Computed values

Within r2SCAN+rVV10 shifted to the HSE06 gap, C$_{16}$H$_{14}$BrNO$_{2}$ [No. 4] is found to have an onset of direct absorption at 1 per μm of 4.74 eV, a calculated onset above band gap of 0.07 eV, an onset of direct absorption at 10 per μm of 5.07 eV, a direct absorption at 589 nm of 0.00 per μm and an efficiency of an ideal solar cell 0.5 μm thick by direct absorption of 0.0 %. Ruthenium in an interstitial position (Ru$_\text{i}$) in PZT 50/50 [No. 160] (in the growth that favours it most) was studied in r2SCAN with HSE06 band edges (remark: further charges may be stable), where its formation energy with Fermi level at valence band top (charge +4) equals -4.13 eV, its formation energy with Fermi level at valence band top (charge +3) equals -2.56 eV and its formation energy with Fermi level at valence band top (charge 0) equals 3.36 eV. Within r2SCAN+rVV10 with HSE06 band edges, substitutional oxygen on the phosphorus site (OP) in ordered In$_{0.875}$Ga$_{0.125}$P [No. 216] (site 16e at 0.88 0.88 0.88) is found to have a zero phonon line (hole capture at charge 0) of 1.13 eV, a relaxation energy (hole capture at charge 0) of 0.13 eV, a mean phonon energy (hole capture at charge 0) of 29 meV, a lower bound on the Huang Rhys factor (hole capture at charge 0) of 4.5, a classical barrier to nonradiative capture (hole capture at charge 0) of 1.95 eV and an emission peak if radiative (hole capture at charge 0) of 1.00 eV. delafossite YCuO$_{2}$ [No. 166] (+1% biaxial strain in the (11-20) plane) was studied in r²SCAN, where its volume equals 15 Å³ per atom. Within r2SCAN + spin-orbit coupling, LaCuW$_{2}$O$_{8}$ [No. 2] (remark: The undoped crystal's own electrons and holes change the coefficient by 10 μV/K or more up to 10¹⁸ per cm³ at 900 K, and the second set's often at heavier doping and lower temperature too. Those values hang on the gap, and on giving electrons and holes the same relaxation time. r2SCAN usually makes a gap too narrow. HSE06 gives these bands a gap of 2.64 eV) is found to have a undoped conductivity over relaxation time (900 K) of 0.00097 ×10¹⁸ per Ω m s. CsCaCuF$_{6}$ [No. 74] was studied in r²SCAN, where its energy above hull equals 5 meV/atom, its cohesive energy equals 4.20 eV/atom and its density equals 3.93 g/cm³. Co2Pt8ZnCd [I4/mmm] (at 5 GPa) was studied in MACE-MPA-0 (machine-learned potential), where its lowest optical phonon at the zone centre (negative if imaginary) equals 58.58 cm⁻¹. CoIrNi$_{4}$Cu$_{2}$ [No. 139] was studied in r²SCAN, where its formation energy equals 0.0 eV per atom. Within r²SCAN, ScZr$_{2}$Co [No. 62] is found to have a quadrupole coupling size (Zr) of 21.0 MHz, a highest NQR line (Zr) of 5.63 MHz, a field gradient Vzz (Co) of 7.49 ×10²¹ V/m², a field gradient's asymmetry (Co) of 0.21, a quadrupole coupling size (Co) of 76.1 MHz and a highest NQR line (Co) of 16.2 MHz. Within r2SCAN+rVV10, Sn$_{4}$As$_{3}$ [No. 166] (remark: metallic, and in good metals electrons carry most of the heat) is found to have an electronic thermal conductivity by Wiedemann Franz at 300 K (r2SCAN) of 31 W/(m K), a bulk over shear modulus of 1.46, a longitudinal sound speed of 3.97 km/s, a transverse sound speed of 2.38 km/s, a mean sound speed of 2.63 km/s, a Debye temperature of 268 K and a minimum lattice thermal conductivity of 0.57 W/(m K). As measured, BiAlO3 (perovskite, R3c) has a density of 8.201 g/cm³ (from unit-cell volume). BiAlO3 [R-3] was studied in r2SCAN+rVV10, where its energy above hull equals 64 meV/atom, its cohesive energy equals 5.28 eV/atom, its density equals 6.70 g/cm³ and its formation energy with spin-orbit coupling equals -2.237 eV/atom. MoIr3Al2 [P4/mmm] was studied in PET-MAD-S 1.6 (machine-learned potential) (remark: without LO-TO splitting), where its highest zone-center phonon equals 401 cm⁻¹.